[DFT-r2SCAN] CrRuIr2 (space group Pmm2): E_hull = 2 meV per atom, E_coh = 6.19 eV/atom, D(E_F) = 0.55 per eV per atom, Sommerfeld constant without mass enhancement = 5.16 mJ/(mol K²), density = 16.4 g/cm³, SOC-corrected formation energy = -0.189 eV/atom